DFT results

Ag2NaRbBr4 (space group I222)
functional: r²SCAN+rVV10
electron DOS effective mass: 0.54 mₑ
conduction-band effective DOS at 300 K: 9.9e+18 cm^-3
energy of the next conduction band above the lowest one: 1.90 eV
effective hole mass: 0.68 mₑ
hole density-of-states effective mass: 0.73 mₑ
N_v at 300 K: 1.6e+19 cm^-3

Ra2GeF8 (space group C2/m)
functional: DFT-r2SCAN
electron DOS effective mass: 0.50 mₑ
conduction-band effective DOS at 300 K: 8.9e+18 cm^-3
energy of the next conduction band above the lowest one: 1.99 eV
effective hole mass: 7.2 mₑ
hole density-of-states effective mass: 18 mₑ
N_v at 300 K: 1.9e+21 cm^-3

Sn2BF7 (space group Pnma)
functional: r²SCAN+rVV10
electron DOS effective mass: 1.2 mₑ
conduction-band effective DOS at 300 K: 3.4e+19 cm^-3
energy of the next conduction band above the lowest one: 0.04 eV
effective hole mass: 7.8 mₑ
hole density-of-states effective mass: 8.9 mₑ
N_v at 300 K: 6.7e+20 cm^-3

KAgSeF6 (space group P312)
functional: DFT-r2SCAN
electron DOS effective mass: 1.9 mₑ
conduction-band effective DOS at 300 K: 6.7e+19 cm^-3
energy of the next conduction band above the lowest one: 0.67 eV
effective hole mass: 40 mₑ
hole density-of-states effective mass: 42 mₑ
N_v at 300 K: 6.9e+21 cm^-3

TlZnRuCl6 (space group P312)
functional: r²SCAN+rVV10
electron DOS effective mass: 6.4 mₑ
conduction-band effective DOS at 300 K: 4.1e+20 cm^-3
energy separation to the next conduction band of the same spin: 1.21 eV
effective hole mass: 9.4 mₑ
hole density-of-states effective mass: 7.8 mₑ
N_v at 300 K: 5.5e+20 cm^-3

C7H6ClNO3S (space group P21/c)
functional: r²SCAN+rVV10
electron DOS effective mass: 6.2 mₑ
conduction-band effective DOS at 300 K: 3.9e+20 cm^-3
energy of the next conduction band above the lowest one: 0.00 eV
effective hole mass: 6.3 mₑ
hole density-of-states effective mass: 6.6 mₑ
N_v at 300 K: 4.2e+20 cm^-3

C16H26N2S2 (space group P-1)
functional: r²SCAN+rVV10
electron DOS effective mass: 4.5 mₑ
conduction-band effective DOS at 300 K: 2.4e+20 cm^-3
energy of the next conduction band above the lowest one: 0.86 eV
effective hole mass: 6.4 mₑ
hole density-of-states effective mass: 5.3 mₑ
N_v at 300 K: 3.1e+20 cm^-3

K3LaTe2O9 (space group P63/mmc)
functional: DFT-r2SCAN
electron DOS effective mass: 0.63 mₑ
conduction-band effective DOS at 300 K: 1.2e+19 cm^-3
energy of the next conduction band above the lowest one: 0.38 eV
effective hole mass: 4.2 mₑ
hole density-of-states effective mass: 3.6 mₑ
N_v at 300 K: 1.7e+20 cm^-3

MoMgCsCl6 (space group P312)
functional: r²SCAN+U+rVV10
electron DOS effective mass: 8.4 mₑ
conduction-band effective DOS at 300 K: 6.2e+20 cm^-3
energy separation to the next conduction band of the same spin: 0.01 eV
absolute energy difference between the majority- and minority-spin conduction band edges: 0.35 eV
effective hole mass: 10 mₑ
hole density-of-states effective mass: 7.2 mₑ

CaAlO4B (space group Ccc2)
functional: DFT-r2SCAN
electron DOS effective mass: 0.53 mₑ
conduction-band effective DOS at 300 K: 9.8e+18 cm^-3
energy of the next conduction band above the lowest one: 1.67 eV
effective hole mass: 17 mₑ
hole density-of-states effective mass: 13 mₑ
N_v at 300 K: 1.2e+21 cm^-3

NiSrLiF6 (space group P-31c)
functional: r²SCAN+U
electron DOS effective mass: 18 mₑ
conduction-band effective DOS at 300 K: 1.9e+21 cm^-3
energy separation to the next conduction band of the same spin: 1.39 eV
effective hole mass: 16 mₑ
hole density-of-states effective mass: 17 mₑ
N_v at 300 K: 1.8e+21 cm^-3

Cr3NaS5 (space group C2/m)
functional: DFT-r2SCAN
electron DOS effective mass: 2.6 mₑ
conduction-band effective DOS at 300 K: 1.1e+20 cm^-3
energy separation to the next conduction band of the same spin: 0.03 eV
effective hole mass: 3.1 mₑ
hole density-of-states effective mass: 3.2 mₑ
N_v at 300 K: 1.4e+20 cm^-3

C7H4Cu2N6 (space group P212121)
functional: r²SCAN+rVV10
electron DOS effective mass: 18 mₑ
conduction-band effective DOS at 300 K: 2e+21 cm^-3
energy of the next conduction band above the lowest one: 0.00 eV
effective hole mass: 19 mₑ
hole density-of-states effective mass: 17 mₑ
N_v at 300 K: 1.8e+21 cm^-3

C11H8AgN5O3 (space group P-1)
functional: r²SCAN+rVV10
electron DOS effective mass: 8.0 mₑ
conduction-band effective DOS at 300 K: 5.7e+20 cm^-3
energy of the next conduction band above the lowest one: 0.14 eV
effective hole mass: 37 mₑ
hole density-of-states effective mass: 12 mₑ
N_v at 300 K: 1e+21 cm^-3

MnCaRb2Cl6 (space group Fm-3m)
functional: r²SCAN+U+rVV10
electron DOS effective mass: 6.3 mₑ
conduction-band effective DOS at 300 K: 4e+20 cm^-3
energy separation to the next conduction band of the same spin: 0.00 eV
effective hole mass: 12 mₑ
hole density-of-states effective mass: 17 mₑ
N_v at 300 K: 1.8e+21 cm^-3

CoLaSeO6 (space group P312)
functional: r²SCAN+U
electron DOS effective mass: 2.6 mₑ
conduction-band effective DOS at 300 K: 1e+20 cm^-3
energy of the next conduction band above the lowest one: 0.37 eV
effective hole mass: 4.0 mₑ
hole density-of-states effective mass: 5.5 mₑ
N_v at 300 K: 3.3e+20 cm^-3

WO3 (space group P-421m)
functional: DFT-r2SCAN
electron DOS effective mass: 1.4 mₑ
conduction-band effective DOS at 300 K: 4.3e+19 cm^-3
energy of the next conduction band above the lowest one: 0.45 eV
effective hole mass: 1.7 mₑ
hole density-of-states effective mass: 4.9 mₑ
N_v at 300 K: 2.7e+20 cm^-3

ScTm3Li4Se8 (space group R-3m)
functional: DFT-r2SCAN
electron DOS effective mass: 0.88 mₑ
conduction-band effective DOS at 300 K: 2.1e+19 cm^-3
energy of the next conduction band above the lowest one: 0.02 eV
effective hole mass: 0.78 mₑ
hole density-of-states effective mass: 2.6 mₑ
N_v at 300 K: 1.1e+20 cm^-3

WHBr6 (space group P-1)
functional: r²SCAN+U+rVV10
electron DOS effective mass: 2.4 mₑ
conduction-band effective DOS at 300 K: 9.5e+19 cm^-3
energy separation to the next conduction band of the same spin: 0.12 eV
effective hole mass: 3.0 mₑ
hole density-of-states effective mass: 4.5 mₑ
N_v at 300 K: 2.4e+20 cm^-3

FeHF4 (space group C2/c)
functional: r²SCAN+U+rVV10
electron DOS effective mass: 41 mₑ
conduction-band effective DOS at 300 K: 6.7e+21 cm^-3
energy separation to the next conduction band of the same spin: 0.00 eV
effective hole mass: 11 mₑ
in-plane hole effective mass: 7.5 mₑ
hole density-of-states effective mass: 10 mₑ

FeAg2F5 (space group Immm)
functional: r²SCAN+U
electron DOS effective mass: 5.5 mₑ
conduction-band effective DOS at 300 K: 3.2e+20 cm^-3
energy separation to the next conduction band of the same spin: 0.00 eV
effective hole mass: 4.5 mₑ
hole density-of-states effective mass: 5.5 mₑ
N_v at 300 K: 3.2e+20 cm^-3

ULa3O7 (space group Cmcm)
functional: r²SCAN+U
electron DOS effective mass: 7.2 mₑ
conduction-band effective DOS at 300 K: 4.8e+20 cm^-3
energy separation to the next conduction band of the same spin: 0.00 eV
absolute energy difference between the majority- and minority-spin conduction band edges: 0.14 eV
effective hole mass: 38 mₑ
hole density-of-states effective mass: 14 mₑ